First-principles data

Q: What does r2SCAN+U give for RbNiAsO4 [R-3]?
A: The energy lowering from the most stable collinear to a non-collinear spin structure is 0.0 meV per magnetic atom, the non-collinear energy gain ΔE at fixed cell and atomic positions is 0.0 meV per magnetic atom, the energy lowering from the most stable planar or collinear to a non-coplanar spin structure is 0.0 meV per magnetic atom, the energy lowering from the trial's own spin structure to the most stable one found, whether collinear or non-collinear is 0.0 meV per magnetic atom, the net magnetic moment per magnetic atom with unconstrained spin directions is 0.00 μB and the magnetisation with non-collinear order allowed is 0.00 T.